C<sub>22</sub>H<sub>34</sub>Cu<sub>2</sub>I<sub>2</sub>O<sub>4</sub>S<sub>4</sub> in No. 12; r2SCAN+rVV10; elastic constant (C44) 6.1 GPa; elastic constant (C55) 6.9 GPa; elastic constant (C66) 7.8 GPa; elastic constant (C15) -1.3 GPa; elastic constant (C25) 0.9 GPa; elastic constant (C35) 1.1 GPa
iodine trichloride in No. 2; r2SCAN+rVV10; elastic constant (C24) 0.0 GPa; elastic constant (C25) -2.1 GPa; elastic constant (C26) 1.9 GPa; elastic constant (C34) -1.4 GPa; elastic constant (C35) 5.9 GPa; elastic constant (C36) 1.5 GPa
ordered MgSn<sub>0.5</sub>Si<sub>0.5</sub>As<sub>2</sub> in No. 82; r2SCAN+rVV10 and r2SCAN; elastic constant (C16) -0.8 GPa
CGa<sub>6</sub>V<sub>10</sub> in No. 162; r2SCAN meta-GGA; elastic constant (C11) 309 GPa; elastic constant (C12) 107 GPa; elastic constant (C13) 86.0 GPa; elastic constant (C33) 277 GPa; elastic constant (C44) 111 GPa; elastic constant (C15) 23.8 GPa
Ba<sub>3</sub>Ga<sub>2</sub>Si<sub>4</sub> in No. 12; r2SCAN meta-GGA; elastic constant (C44) 44.3 GPa; elastic constant (C55) 40.8 GPa; elastic constant (C66) 42.6 GPa; elastic constant (C15) -10.8 GPa; elastic constant (C25) -0.6 GPa; elastic constant (C35) -4.9 GPa
CuTe<sub>4</sub>Y<sub>5</sub> in No. 87; r2SCAN+rVV10; elastic constant (C16) 13.2 GPa
AgBO<sub>4</sub>Si in No. 82; r2SCAN meta-GGA; elastic constant (C16) -2.5 GPa
As<sub>4</sub>Fe<sub>4</sub>Zr<sub>3</sub> in No. 6; r2SCAN meta-GGA; elastic constant (C44) 71.4 GPa; elastic constant (C55) 50.1 GPa; elastic constant (C66) 98.9 GPa; elastic constant (C15) -3.9 GPa; elastic constant (C25) -4.8 GPa; elastic constant (C35) -16.2 GPa
C<sub>5</sub>Zr<sub>6</sub> in No. 15; r2SCAN meta-GGA; elastic constant (C44) 150 GPa; elastic constant (C55) 149 GPa; elastic constant (C66) 147 GPa; elastic constant (C15) 10.1 GPa; elastic constant (C25) -7.7 GPa; elastic constant (C35) 0.3 GPa
Ir<sub>2</sub>SbY<sub>5</sub> in No. 140; r2SCAN meta-GGA; elastic constant (C11) 107 GPa; elastic constant (C12) 62.5 GPa; elastic constant (C13) 55.8 GPa; elastic constant (C33) 75.1 GPa; elastic constant (C44) 31.4 GPa; elastic constant (C66) 26.0 GPa
CoCuO<sub>12</sub>V<sub>4</sub> in No. 1; r2SCAN+U; elastic constant (C11) 123 GPa; elastic constant (C12) 51.5 GPa; elastic constant (C13) 51.1 GPa; elastic constant (C22) 116 GPa; elastic constant (C23) 38.9 GPa; elastic constant (C33) 117 GPa
Ir<sub>5</sub>La<sub>8</sub>Pt in No. 82; r2SCAN meta-GGA; elastic constant (C16) -0.7 GPa
Co<sub>13</sub>Ni<sub>2</sub> in No. 2; r2SCAN meta-GGA; elastic constant (C44) 56.0 GPa; elastic constant (C55) 135 GPa; elastic constant (C66) 105 GPa; elastic constant (C14) -0.5 GPa; elastic constant (C15) -0.4 GPa; elastic constant (C16) 69.5 GPa
Ag<sub>3</sub>AlMg<sub>2</sub> in No. 65; r2SCAN meta-GGA; elastic constant (C44) 62.4 GPa; elastic constant (C55) 65.0 GPa; elastic constant (C66) 16.4 GPa
La<sub>2</sub>Pd<sub>6</sub>Si in No. 71; r2SCAN meta-GGA (remark: elastically unstable); elastic constant (C11) 152 GPa; elastic constant (C12) 128 GPa; elastic constant (C13) 90.5 GPa; elastic constant (C22) 152 GPa; elastic constant (C23) 96.3 GPa; elastic constant (C33) 184 GPa
Bi<sub>2</sub>FeSc<sub>6</sub> in No. 189; r2SCAN meta-GGA; elastic constant (C11) 128 GPa; elastic constant (C12) 42.9 GPa; elastic constant (C13) 48.0 GPa; elastic constant (C33) 94.4 GPa; elastic constant (C44) 54.4 GPa
La2IrPtZn4 in Amm2; r2SCAN meta-GGA; elastic constant (C44) 27.1 GPa; elastic constant (C55) 30.8 GPa; elastic constant (C66) 61.8 GPa
CaPt<sub>6</sub>Sc<sub>5</sub> in No. 65; r2SCAN meta-GGA; elastic constant (C44) 34.2 GPa; elastic constant (C55) 53.4 GPa; elastic constant (C66) 31.6 GPa
Bi<sub>2</sub>NPSr<sub>6</sub> in No. 14; r2SCAN+rVV10; elastic constant (C46) 1.8 GPa
BaNa<sub>4</sub>Se<sub>6</sub>Si<sub>2</sub> in No. 5; r2SCAN+rVV10; elastic constant (C44) 17.8 GPa; elastic constant (C55) 21.2 GPa; elastic constant (C66) 16.0 GPa; elastic constant (C15) -4.4 GPa; elastic constant (C25) 5.3 GPa; elastic constant (C35) -0.1 GPa
Al<sub>2</sub>Ba<sub>3</sub>Te<sub>6</sub> in No. 15; r2SCAN+rVV10; elastic constant (C11) 60.7 GPa; elastic constant (C12) 10.6 GPa; elastic constant (C13) 12.2 GPa; elastic constant (C22) 51.3 GPa; elastic constant (C23) 20.8 GPa; elastic constant (C33) 36.6 GPa
In<sub>4</sub>S<sub>4</sub>Si in No. 9; r2SCAN+rVV10 and r2SCAN; elastic constant (C44) 8.1 GPa; elastic constant (C55) 17.0 GPa; elastic constant (C66) 9.9 GPa; elastic constant (C15) -0.4 GPa; elastic constant (C25) 2.6 GPa; elastic constant (C35) 5.1 GPa
C<sub>18</sub>H<sub>28</sub>Br<sub>2</sub> in No. 2; r2SCAN+rVV10; elastic constant (C24) 1.4 GPa; elastic constant (C25) 0.0 GPa; elastic constant (C26) -0.8 GPa; elastic constant (C34) -2.7 GPa; elastic constant (C35) 3.0 GPa; elastic constant (C36) 5.7 GPa
Ca<sub>2</sub>MnO<sub>6</sub>Ta in No. 2; r2SCAN+U; elastic constant (C45) -9.6 GPa; elastic constant (C46) 2.0 GPa; elastic constant (C56) 1.2 GPa